| compound | space group | theory | result |
|---|---|---|---|
| TaPd2 | Immm | r²SCAN | volume of the conventional unit cell (6 atoms) 93.21 Å³; volume per atom 15.54 Å³ |
| Sr2Al2TiGeO6(BO3)2 | P-3 | r²SCAN | cell volume 233.8 Å³; number of atoms in the cell 20; volume per atom 11.69 Å³ |
| W42Tc6Si11 | P4mm | r²SCAN | cell volume V (Z = 1) 895.6 Å³ |
| In2GaAlSb4 | Pmm2 | PET-MAD-S 1.6 (machine-learned potential) | unit cell volume 256.2 Å³; number of atoms in the cell 8; volume per atom 32.02 Å³ |
| GaAlS3 | Cm | GGA-PBE | unit-cell volume 398.5 Å³; number of atoms in the cell 20; volume per atom 19.93 Å³ |
| CuAu-ordered Ga2AsSb | - | GGA-PBE | conventional cell volume 108.5 Å³; number of formula units Z 1 |
| NaBaP3O9 | P2_12_12_1 | AM05 | unit cell volume (56 atoms) 814.8 Å³ |
| Li2BiSbO6 | P222_1 | r²SCAN | volume of the conventional unit cell (20 atoms) 230.6 Å³ |
| Hf2RuN | Immm | r²SCAN | volume of the conventional unit cell 125.0 Å³; number of formula units Z 2 |
| ThNiGeSi | Cmcm | GGA-PBEsol | unit cell volume 281.6 Å³; number of atoms in the cell 16 |
| SbI2F | P-1 | r²SCAN+rVV10 | volume of the conventional unit cell (8 atoms) 276.6 Å³ |
| TiP3N6 | P-62c | r²SCAN+rVV10 | volume of the unit cell 237.4 Å³; number of atoms in the cell 20 |